DFT results

monoclinic Li4 O5 Se1 in No. 15, (100)-oriented surface, Li-terminated, with O and Li beneath, from the bulk band edges; HSE06 hybrid DFT; CBM depth below vacuum 1.9 eV
cubic perovskite SrMnO3, (211)-oriented surface, terminated by a half layer of O, with SrMnO beneath, from the bulk band edges; r²SCAN+U; CBM depth below vacuum 5.2 eV
alpha-Ga4GeO8 in C2/m, (20-1) surface, ending in O over Ga, from the bulk band edges; HSE06 hybrid DFT; CBM depth below vacuum 5.8 eV
BaGe4O9 in P321, (10-10) surface, ending in O over O and BaGe2O, from the bulk band edges; r2SCAN meta-GGA; CBM depth below vacuum 4.3 eV
Aurivillius-phase Bi2W2O9 in No. 60, (100)-oriented surface, terminated by a half layer of O, with O and W beneath, from the bulk band edges; r2SCAN meta-GGA; CBM depth below vacuum 5.5 eV
CsTlF2 in C2/m, (010) surface, 8.3 Å film; DFT-LDA; CBM depth below vacuum 1.7 eV
CdZn4S2Te3 in Cm, (010) surface, 4.2 Å film; DFT (PBEsol); CBM depth below vacuum 3.2 eV
M-type GdTaO4, (010)-oriented surface, terminated by 2 O, with Gd beneath, from the bulk band edges; HSE06 hybrid DFT; CBM depth below vacuum 2.7 eV
monoclinic Cd2 Hg2 S5 Zn1 in No. 8, (010)-oriented surface, 8.1 Å film; SOGGA; CBM depth below vacuum 4.4 eV
orthorhombic Au1 Na1 O2 in No. 63, (110)-oriented surface, Na-terminated, with 2 O beneath, from the bulk band edges; r2SCAN meta-GGA; CBM depth below vacuum 3.4 eV
orthorhombic Ca2 Hf1 S4 in No. 65, (010)-oriented surface, HfS2-terminated, with S beneath, from the bulk band edges; r2SCAN meta-GGA; CBM depth below vacuum 4.6 eV
triclinic Ba2 O18 Ru7 in No. 2, (001)-oriented surface, O-terminated, with Ru beneath, from the bulk band edges; r2SCAN meta-GGA; CBM depth below vacuum 5.2 eV